Simulation summary

MgSnP (P4/nmm) by RPBE+D3 -> volume 23 Å³ per atom
Rb2Tl2V2O7 (P-3m1) by DFT-r2SCAN -> formation energy -2.2 eV per atom
trigonal CaAl₂Si₂ (P3̄m1, No. 164), (112̄0) face, 4.2-Å-thick slab by DFT (LDA) -> computed smallest direct gap 0.875 eV
full-Heusler HfNi₂Sn (Fm3̄m, No. 225) by DFT-PBEsol -> bulk modulus 172 GPa
orthorhombic TiPtSi₄ (Amm2, No. 38) by DFT-r2SCAN -> density of states within about 0.2 eV of the Fermi level 0.477 states/eV per atom
rhombohedral ScInGaAlO₆ (R3, No. 146), m/n superlattice, m = 1, n = 1 by SevenNet-0 (machine-learned potential) -> volume 11 Å³ per atom
In2GaSb3 (Imm2) by DFT-PBEsol -> lowest optical phonon at the zone centre (negative if imaginary) 39.79 cm⁻¹
cubic Be₅Co (F4̄3m, No. 216) by DFT (LDA) -> formation energy -0.2 eV per atom